DFT results

tetragonal TiNi<sub>12</sub> in I4/mmm, tetragonal
functional: DFT-r2SCAN
Bader partial charge averaged over Ti sites: 1.60 e
Bader partial charge averaged over Ni sites: -0.13 e

trigonal HfZrCS in P-3m1, trigonal
functional: DFT-r2SCAN
ε<sub>2</sub>^inter(0.5 eV): 46
ε<sub>2</sub>^inter(0.75 eV): 40
ε<sub>2</sub>^inter(1 eV): 36
ε<sub>2</sub>^inter(1.25 eV): 30
ε<sub>2</sub>^inter(1.5 eV): 24
ε<sub>2</sub>^inter(2 eV): 10

NaLa2CuGa2Ta2O12 in P42/n, (111) surface
functional: DFT-r2SCAN
remark: may be polar
surface energy γ: 1.27 J m-2

orthorhombic BaTeS<sub>3</sub> in Pnma, orthorhombic, N incorporated on the S sublattice, site 8d at 0.12 0.51 0.84, in the growth that favours it most
functional: r²SCAN+rVV10 with HSE06 band edges
formation energy with the Fermi level at midgap: 3.49 eV